{"compound": "ordered BeTe₀.₅Se₀.₅", "space_group": "#122", "method": "hybrid DFT (HSE06)", "formation energy from the elements [eV atom⁻¹]": -0.69}
{"compound": "InHg₂RbF₈", "space_group": "#2", "method": "DFT (r2SCAN)", "formation energy from the elements [eV atom⁻¹]": -2.21}
{"compound": "Mg₃Cs₄Cl₂F₈", "space_group": "#64", "method": "DFT (r2SCAN)", "formation energy from the elements [eV atom⁻¹]": -3.22}
{"compound": "Hf5Bi4", "space_group": "I4/m", "method": "DFT (r2SCAN)", "formation energy from the elements [eV atom⁻¹]": -0.22}
{"compound": "rock-salt InP", "space_group": "#225", "method": "DFT (r2SCAN)", "formation energy from the elements [eV atom⁻¹]": -0.10, "experiment": "InP (F-43m): formation enthalpy -88.7 kJ/mol, or -0.46 eV/atom (298 K)"}
{"compound": "NbCu₃BaO₅", "space_group": "#17", "method": "DFT (r2SCAN)", "formation energy from the elements [eV atom⁻¹]": -1.93}
{"compound": "Hg₂CaSb₂", "space_group": "#164", "method": "DFT (PBEsol)", "formation energy from the elements [eV atom⁻¹]": -0.33}
{"compound": "VSiP", "space_group": "#12", "method": "DFT (r2SCAN)", "formation energy from the elements [eV atom⁻¹]": -0.49}
{"compound": "NiCu₂SiO₆", "space_group": "#146", "method": "r2SCAN+U", "formation energy from the elements [eV atom⁻¹]": -1.36}
{"compound": "CsRbGa2O4", "space_group": "I-4", "method": "DFT (r2SCAN)", "formation energy from the elements [eV atom⁻¹]": -1.99}
{"compound": "Mn₂DyGe₂", "space_group": "#139", "method": "DFT (r2SCAN)", "formation energy from the elements [eV atom⁻¹]": -0.59}
{"compound": "Ni0.75Cu0.25O", "space_group": "Fm-3m", "system": "random alloy", "method": "r2SCAN+U", "formation energy from the elements [eV atom⁻¹]": -1.08}